We ran r²SCAN on Ti3FeCo2 (space group P-3m1) and found that its energy above the convex hull is 0.0 meV/atom, its cohesive energy per atom is 5.05 eV per atom, its electronic density of states at the Fermi level N(EF) is 0.48 per eV per atom, its Sommerfeld constant without mass enhancement is 6.78 mJ/(mol K²) and its density is 6.62 g/cm³.
We ran r²SCAN on SrZr4N6 (space group Cmcm) and found that its vibrational contribution to the entropy at 50 K is 10 J/(mol K), its vibrational contribution to the entropy at 100 K is 47 J/(mol K), its vibrational contribution to the entropy at 200 K is 135 J/(mol K), its vibrational contribution to the entropy at 298 K is 211 J/(mol K), its vibrational contribution to the entropy at 600 K is 377 J/(mol K) and its vibrational contribution to the entropy at 1000 K is 512 J/(mol K).
When ScNbS4 (space group C2/m) is calculated with r2SCAN+rVV10, the energy above the convex hull is 78 meV/atom, the cohesive energy per atom is 5.36 eV per atom, the electronic density of states at the Fermi level N(EF) is 0.04 per eV per atom, the Sommerfeld constant without mass enhancement is 0.60 mJ/(mol K²) and the density is 3.49 g/cm³.
Measurements on Fe (α, Im-3m) find a Sommerfeld coefficient of 5.02 mJ/(mol K²) (low-temperature heat capacity). When Fe (space group Fm-3m) is calculated with PBEsol+DMFT, the γ is 7.422 mJ/(mol K²).
When CuAg2Al6 (space group Immm) is calculated with r²SCAN, the energy above the convex hull is 18 meV/atom, the cohesive energy per atom is 3.54 eV per atom, the electronic density of states at the Fermi level N(EF) is 0.28 per eV per atom, the Sommerfeld constant without mass enhancement is 5.85 mJ/(mol K²) and the density is 4.65 g/cm³.
When Ca5P8 (space group C2/m) is calculated with r²SCAN, the vibrational contribution to the entropy at 50 K is 20 J/(mol K), the vibrational contribution to the entropy at 100 K is 88 J/(mol K), the vibrational contribution to the entropy at 200 K is 231 J/(mol K), the vibrational contribution to the entropy at 298 K is 339 J/(mol K), the vibrational contribution to the entropy at 600 K is 551 J/(mol K) and the vibrational contribution to the entropy at 1000 K is 714 J/(mol K).
We ran PBEsol+DMFT on ZrV2GaN (space group Cmcm) and found that its γ is 11.515 mJ/(mol K²).
When Ta5Co (space group C2/m) is calculated with PBEsol+DMFT, the γ is 10.938 mJ/(mol K²).